AlNi6Ti5 [Immm] was studied in PET-OMat-S (machine-learned potential), where its unit cell volume (Z = 2) equals 317.8 Å³ and its volume per atom equals 13.24 Å³.